Computed values

At the DFT-r2SCAN level, Li16Cu32GaGe3Si12 in Im-3m shows a smallest principal value of ħω_p of 5.92 eV, a second-largest principal plasma energy ħω_p as a fraction of the largest of 1, a solar absorptance α_s (flat surface) of 28 %, a T_vis (daylight, 10 nm thick film) of 74 %, a Q_LSP (−ε′/ε″) at 633 nm of 3.18 and an optical reflectivity at a wavelength of 633 nm of 79 %.

At the DFT-r2SCAN level, HfNb₂Te₉ in P2₁/m (wavelength: 633, thickness: 10) shows a smallest principal value of ħω_p of 1.05 eV, a second-largest principal plasma energy ħω_p as a fraction of the largest of 0.44, an optical reflectivity at a wavelength of 633 nm of 41 %, a Q_LSP (−ε′/ε″) at 633 nm of 0.00, a lightness L* of 70 and a colour coordinate a* of 1.